Simulation summary

According to r²SCAN, AgCd2GaS4 in No. 121 has an in-plane (ab) hole effective mass of 1.5 m₀ and a m*h,∥c of 0.93 m₀. At the HSE level, Ca2Mn(BO3)2 in No. 2 shows a size of the largest magnetic moment inside any manganese atomic sphere of 4.24 Bohr magnetons. According to r2SCAN+rVV10, bcc vanadium(110)/hexagonal molybdenum disulfide (0001), lattice match 2 (remark: this method failed a lab check: work of separation) has a work of separation per unit area of 2.08 J m⁻². According to Boltzmann equation in r2SCAN+rVV10, ZnAl4As4Se in No. 160 has a Wigner coherence term as a fraction of the total lattice thermal conductivity at 300 K (r2SCAN, Boltzmann transport) of 0.43 %, a κL anisotropy (max/min) at 300 K from the r²SCAN phonon BTE of 1.96, a lowest principal lattice thermal conductivity at 300 K from the phonon Boltzmann equation with r2SCAN force constants of 14.81 W m-1 K-1, a mean relative phonon linewidth at 300 K (BTE, r2SCAN) of 0.49 % and an average lattice thermal conductivity at 300 K (r2SCAN+rVV10) of 24.32 W m-1 K-1. At the r²SCAN level, Sc4NiAu2Zn in No. 166 shows an elastic constant C11 of 168 GPa, an elastic constant C12 of 85.2 GPa, an elastic constant C13 of 68.0 GPa, an elastic constant C33 of 186 GPa, an elastic constant C44 of 36.8 GPa and an elastic constant C14 of -8.2 GPa. According to HSE, Cu3Zn(P2O7)2 in No. 14 has a size of the largest magnetic moment inside any copper atomic sphere of 0.80 Bohr magnetons. At the r2SCAN with spin–orbit coupling level, holes in Sr7H12Br2 in No. 174 shows a peak τ-scaled power factor σS²/τ at 300 K of 10 ×10¹⁰ W/(m K² s), a peak τ-scaled power factor σS²/τ at 600 K of 19 ×10¹⁰ W/(m K² s) and a peak τ-scaled power factor σS²/τ at 900 K of 26 ×10¹⁰ W/(m K² s). According to r2SCAN+rVV10, RbPuBrCl3 in No. 12 has a me* of 12.00 m₀. According to HSE, CaMgSc4S8 in R3m has a calculated direct gap Eg^dir of 3.16 eV and a calculated band gap including spin-orbit coupling of 3.14 eV. At the r²SCAN level, Li2AlO(BO3) in No. 14 shows a √⟨u_a²⟩ of Li at 298 K of 0.117 Å, a √⟨u_b²⟩ of Li at 298 K of 0.107 Å, a u_rms,∥c(Li, 298 K) of 0.113 Å, a √⟨u_a²⟩ of Al at 298 K of 0.083 Å, a √⟨u_b²⟩ of Al at 298 K of 0.070 Å and a u_rms,∥c(Al, 298 K) of 0.075 Å. According to r²SCAN, BaBiO(BO3) in No. 62 has an elastic constant C44 of 28.0 GPa, an elastic constant C55 of 28.2 GPa and an elastic constant C66 of 24.8 GPa. At the r2SCAN+rVV10 level, Au2SiTe3 in No. 9 shows an elastic constant C11 of 45.5 GPa, an elastic constant C12 of 15.2 GPa, an elastic constant C13 of 13.0 GPa, an elastic constant C22 of 66.8 GPa, an elastic constant C23 of 33.3 GPa and an elastic constant C33 of 57.9 GPa.